Calculations on ScTa6Nb2 (Immm) with r²SCAN+D3(BJ)+SOC (remark: doubtful: it includes the strain energy of another functional's geometry) yield a mixing energy relative to ScNb8 and ScTa8 in the I4/mmm structure of 4.966 meV per atom.